Computed values

Crystal  Space group  Theory  Result
Zr4FeCo  I422  HISS+SOC  volume of the conventional unit cell (12 atoms) 222.5 Å³; volume per atom 18.55 Å³
HgAl16Sn7O32  Pm  r²SCANh  volume of the conventional unit cell 779.0 Å³; number of atoms in the cell 56